DFT results

Formula	Space group	Theory	Result
Ba1 Ge2 O6 Zn1	#148	HSE06 hybrid DFT	unit cell volume (hexagonal axes) 422.8 Å³; number of formula units Z 3
NaLa2TaO6	R3	r2SCAN+rVV10	unit cell volume (hexagonal axes) 411.6 Å³; number of atoms in the cell 30
Cl1 I1 Sn1	#31	rev-vdW-DF2	unit-cell volume 186.5 Å³; number of formula units Z 2
Ba2 Ni1 Zn1	#38	r2SCAN+rVV10	unit cell volume (8 atoms) 260.7 Å³; volume per atom 32.59 Å³
MoAu	Pmmn	rMS-RPBEl	volume of the unit cell 65.34 Å³; number of formula units Z 2; volume per atom 16.33 Å³
Cd1 K2 S4 Si1	#5	PET-OMAD-S+D3(BJ) (machine-learned potential)	unit cell volume 384.8 Å³; number of formula units Z 2
B1 O1 Ti3	#63	r2SCAN meta-GGA	cell volume V (20 atoms) 229.4 Å³
2H-SiC	-	SevenNet-0 (machine-learned potential)	unit cell volume 41.99 Å³; number of formula units Z 2